RbPrS2 (R-3m) / r²SCAN+rVV10 / phonon free energy at 50 K: 27 meV atom⁻¹ / phonon free energy at 100 K: 23 meV atom⁻¹ / phonon free energy at 200 K: 1 meV atom⁻¹ / phonon free energy at 298 K: -32 meV atom⁻¹ / phonon free energy at 600 K: -176 meV atom⁻¹ / phonon free energy at 1000 K: -427 meV atom⁻¹
Ca3Fe2N4 (Imm2) / r2SCAN meta-GGA / phonon free energy at 50 K: 61 meV atom⁻¹ / phonon free energy at 100 K: 60 meV atom⁻¹ / phonon free energy at 200 K: 49 meV atom⁻¹ / phonon free energy at 298 K: 30 meV atom⁻¹ / phonon free energy at 600 K: -65 meV atom⁻¹ / phonon free energy at 1000 K: -246 meV atom⁻¹